| Compound | Method | Valence band lineup (film measured from the substrate) [eV] | Conduction band lineup (film measured from the substrate) [eV] |
|---|---|---|---|
| orthorhombic Bi2TeO6 (010) covered by tetragonal ZnSnP2 (100) | r2SCAN+rVV10 with HSE06 band edges | 2.42 | 1.17 |
| monoclinic Y2SiO5 (11-1) covered by tetragonal Ca3BN3 (110) | r2SCAN+rVV10 with HSE06 band edges | 4.19 | -1.08 |
| rhombohedral Bi2Te3 (0001) covered by wurtzite-stannite Cu2ZnSiS4 (110) | r2SCAN+rVV10 with HSE06 band edges | 0.0824 | 2.52 |
| cubic GaN (110) covered by tetragonal SrHBr (001) | r2SCAN+rVV10 with HSE06 band edges | -0.817 | 0.956 |